DFT results

Q: What does HSE give for NbPdS2 (R-3m, rhombohedral)?
A: The unit-cell volume (hexagonal axes) is 212.1 Å³ and the number of formula units Z is 3.

Task: estimate the r²SCAN result for KMgB3O6 (C2221, orthorhombic).
Answer: cell volume (44 atoms) 594.4 Å³